First-principles data

r2SCAN predicts that W2GaSi2 (space group P4/nmm) (no spin) has a formation energy of -0.1 eV/atom.
r2SCAN+rVV10 with HSE06 band edges predicts that 1L-MoSTe/1L-ZrSeS (remark: unreliable, as it has next to no gap) has an electron barrier from the lower sheet into the upper of 1.19 eV.
r2SCAN with HSE06 band edges gives fluorine substituting for oxygen in scheelite strontium tungstate (space group I4_1/a) (at the chemical potential limit most favorable to the defect) a formation energy with Fermi level in mid gap of 0.54 eV.
r2SCAN gives Fe3Co8Ga5 (space group R-3m) a bulk modulus of 190 GPa.
r2SCAN with HSE06 band edges predicts that a zinc-on-silver antisite in ZnAg2SiS4 (space group Pc) (2a site (0.23, 0.32, 0.75), most favorable growth conditions for the defect) has a formation energy with Fermi level at valence band top (charge +1) of -0.79 eV and a formation energy with Fermi level at valence band top (charge -1) of 5.03 eV.
GW (G₀W₀@HSE06) gives Sc4Se5S (space group C2/m) a calculated band gap of 1.1 eV.
r2SCAN+rVV10 gives BiAlO3 (space group R-3) an elastic constant (C11) of 220 GPa, an elastic constant (C12) of 66.7 GPa, an elastic constant (C13) of 21.6 GPa, an elastic constant (C33) of 24.9 GPa, an elastic constant (C44) of 21.5 GPa and an elastic constant (C14) of 5.7 GPa.
PBE0 gives strontium substituting for hafnium paired with tantalum substituting for hafnium in o-hafnia (space group Pca2_1) (remark: the host may rearrange around Sr_Hf–Ta_Hf(+1)) a binding energy (positive if they attract) (Sr_Hf(0) + Ta_Hf(+1) → Sr_Hf–Ta_Hf(+1)) of 0.27 eV.
PBEsol+DMFT at 600 K with a fixed double counting gives Al8Fe4La (space group P1) (double counting: fixed, kelvin: 600) a magnetic ions' share of the states at the poorer edge of the gap by DMFT, taken as 0 if there is no gap or a wide band sets it of 0.00 %.
HSE06 predicts that PaCsTe2Cl (space group P2_1/m) has a calculated band gap of 2.2 eV.
r2SCAN gives Zr2O3 (space group Pnma) an electron density of states mass of 1.1 m_e, an effective density of conduction states at 300 K of 3e+19 per cm³, a distance to the next conduction band of 0.42 eV, a hole mass of 1.1 m_e, a hole density of states mass of 2.1 m_e and an effective density of valence states at 300 K of 7.5e+19 per cm³.
HSE06 predicts that Mg2SnSiP4 (space group I-4) has a lattice constant a of 5.796 Å, a lattice constant c of 10.87 Å, a density of 2.905 g/cm³ and a mean distance to the nearest neighbour of 2.359 Å.